First-principles data

formula & symmetry & functional & result \\
\hline
AgSnIrS3 & Cmcm & DFT (r2SCAN) & V$_{zz}$ at the Ag nucleus 10.6 ×10²¹ V/m²; Ag quadrupolar asymmetry parameter η$_Q$ 0.94; V$_{zz}$ at the Sn nucleus -22.3 ×10²¹ V/m²; Sn quadrupolar asymmetry parameter η$_Q$ 0.14 \\
Co2CuSnGe & Pmma & DFT (r2SCAN) & V$_{zz}$ at the Ge nucleus 18.6 ×10²¹ V/m²; Ge quadrupolar asymmetry parameter η$_Q$ 0.65; size of the Ge NMR quadrupolar coupling C$_Q$ 88.1 MHz; highest nuclear quadrupole resonance frequency of germanium 14.2 MHz \\
Y$_4$Fe$_7$Ge$_6$ & Im$\bar{3}$m & DFT (r2SCAN) & V$_{zz}$ at the Y nucleus 8.73 ×10²¹ V/m²; Y quadrupolar asymmetry parameter η$_Q$ 0.00; V$_{zz}$ at the Ge nucleus 10.4 ×10²¹ V/m²; Ge quadrupolar asymmetry parameter η$_Q$ 0.06; size of the Ge NMR quadrupolar coupling C$_Q$ 49.3 MHz; highest nuclear quadrupole resonance frequency of germanium 8.22 MHz \\
beta-NiUO$_4$ & - & r2SCAN+U & V$_{zz}$ at the Ni nucleus -7.07 ×10²¹ V/m²; Ni quadrupolar asymmetry parameter η$_Q$ 0.07; size of the Ni NMR quadrupolar coupling C$_Q$ 27.7 MHz; highest nuclear quadrupole resonance frequency of nickel 13.9 MHz \\
MgRuIr$_6$ & P4/mmm & DFT (r2SCAN) & V$_{zz}$ at the Mg nucleus 0.30 ×10²¹ V/m²; Mg quadrupolar asymmetry parameter η$_Q$ 0.00; size of the Mg NMR quadrupolar coupling C$_Q$ 1.46 MHz; highest nuclear quadrupole resonance frequency of magnesium 0.439 MHz; V$_{zz}$ at the Ru nucleus -0.77 ×10²¹ V/m²; Ru quadrupolar asymmetry parameter η$_Q$ 0.00 \\
CaAgZnGa$_2$ & I$\bar{4}$m2 & DFT (r2SCAN) & V$_{zz}$ at the Ca nucleus 0.79 ×10²¹ V/m²; Ca quadrupolar asymmetry parameter η$_Q$ 0.00; size of the Ca NMR quadrupolar coupling C$_Q$ 0.778 MHz; highest nuclear quadrupole resonance frequency of calcium 0.167 MHz; V$_{zz}$ at the Ag nucleus -0.46 ×10²¹ V/m²; Ag quadrupolar asymmetry parameter η$_Q$ 0.00 \\
MgAu4Zn2 & I4/mmm & DFT (r2SCAN) & V$_{zz}$ at the Mg nucleus 1.39 ×10²¹ V/m²; Mg quadrupolar asymmetry parameter η$_Q$ 0.00; size of the Mg NMR quadrupolar coupling C$_Q$ 6.67 MHz; highest nuclear quadrupole resonance frequency of magnesium 2.00 MHz; V$_{zz}$ at the Zn nucleus 0.79 ×10²¹ V/m²; Zn quadrupolar asymmetry parameter η$_Q$ 0.35 \\
Ba$_2$CrTiO$_6$ & I4/mmm & r2SCAN+U & V$_{zz}$ at the Ba nucleus 3.00 ×10²¹ V/m²; Ba quadrupolar asymmetry parameter η$_Q$ 0.00; size of the Ba NMR quadrupolar coupling C$_Q$ 17.1 MHz; highest nuclear quadrupole resonance frequency of barium 8.56 MHz; V$_{zz}$ at the Cr nucleus -6.64 ×10²¹ V/m²; Cr quadrupolar asymmetry parameter η$_Q$ 0.00 \\